DFT results

tetragonal ordered NaI₀.₂Cl₀.₈ in No. 87 / r2SCAN+rVV10 / distance to the next valence band 0.00 eV
A15 tungsten(111) on a cubic cesium hexachlorostannate (111) substrate / r2SCAN+rVV10 with HSE06 band edges (remark: this method failed a lab check: a barrier's change between two metals on one substrate) / electron barrier -0.08 eV / hole barrier 4.00 eV